First-principles data

* WMnNiAl (space group F-43m): r²SCAN cell volume (Z = 4) 201.5 Å³
* Mo2WB2 (space group P4/mbm): PBEsol cell volume 112.6 Å³, number of atoms in the cell 10
* TaVPd2Si4 (space group P4/mmm): LAK cell volume 113.7 Å³, number of atoms in the cell 8, volume per atom 14.21 Å³
* In3B4N6As (space group R3m): PBEsol cell volume (hexagonal axes, 42 atoms) 461.2 Å³
* CuAu4Be (space group P4/mmm): r²SCAN cell volume (6 atoms) 89.64 Å³
* Ti3FeB5 (space group Cmcm): r²SCAN cell volume (36 atoms) 335.2 Å³, volume per atom 9.310 Å³
* Ta6C5 (space group C2/m): PBE cell volume 266.0 Å³, number of atoms in the cell 22
* Hg5O4Cl2 (space group Ibam): r2SCAN+rVV10 cell volume 827.2 Å³, number of formula units Z 4
* Li2TaNbO6 (space group R3): SevenNet-l3i5+D3(BJ) (machine-learned potential) cell volume (hexagonal axes) 320.8 Å³, number of formula units Z 3
* nitrogen (space group P6_3/mmc): PET-MAD-S 1.6+D3(BJ) (machine-learned potential) cell volume 90.31 Å³, number of atoms in the cell 4
* Cs2CdGe3S8 (space group P212121): RPBE (remark: it relaxed far from the starting structure) cell volume (56 atoms) 2009 Å³
* RuBi2 (space group Pnnm): LAK cell volume (Z = 2) 154.9 Å³
* CdZnSSe (space group P3m1): PET-MAD-S 1.6 (machine-learned potential) cell volume (8 atoms) 192.2 Å³
* strontium indate (space group R-3m): r2SCAN+rVV10 cell volume (hexagonal axes) 332.1 Å³, number of atoms in the cell 21
* TiV5O8 (space group Cm): r2SCAN+U cell volume 306.0 Å³, number of formula units Z 2
* C11b Hf2Cu: PBE cell volume (Z = 2) 113.5 Å³
* chalcopyrite ZnSnAs2 (space group I-42d): PBEsol cell volume 400.3 Å³, number of formula units Z 4
* TiFe3 (space group Pm-3m): MACE-MPA-0 (machine-learned potential) cell volume 49.94 Å³, number of formula units Z 1
* rock-salt potassium fluoride: PBEsol cell volume (Z = 4) 148.2 Å³
* Na2FeCdAs2 (space group P-4m2): PBEsol cell volume 123.8 Å³, number of formula units Z 1, volume per atom 20.64 Å³
* AgTaS3 (space group Pnma): r²SCAN cell volume 459.0 Å³, number of atoms in the cell 20
* Mg2YPd3 (space group P4/mmm): HSE06 cell volume 107.2 Å³, number of atoms in the cell 6, volume per atom 17.86 Å³
* Sc2TiMnSi2 (space group P-4m2): PBEsol cell volume 97.35 Å³, number of formula units Z 1
* LuHf2Zr (space group Pmm2): PET-OMat-S (machine-learned potential) cell volume (Z = 1) 95.45 Å³
* zinc germanium nitride (space group P-6m2): PBEsol cell volume (Z = 1) 44.28 Å³
* RbScCdF6 (space group P312): PET-MAD-S 1.6 (machine-learned potential) cell volume (9 atoms) 168.9 Å³
* La2Ni2O7 (space group Fd-3m): PBEsol cell volume 1050 Å³, number of formula units Z 8
* SrCuAl (space group P4/nmm): r²SCAN cell volume 147.7 Å³, number of atoms in the cell 6
* WS3Cl (space group P-1): r2SCAN+D4 cell volume (10 atoms) 209.0 Å³, volume per atom 20.90 Å³
* Ag3TaS4 (space group Pmn21): r²SCAN cell volume 375.4 Å³, number of formula units Z 2, volume per atom 23.46 Å³
* Pb3Si (space group P6_3mc): PET-OMat-S (machine-learned potential) cell volume 293.7 Å³, number of formula units Z 2
* SnZn4Se2Te3 (space group R3m): r²SCAN (remark: doubtful: it relaxed to a cell whose proportions differ from the given one's by over 8%) cell volume (hexagonal axes) 881.3 Å³, number of formula units Z 3, volume per atom 29.38 Å³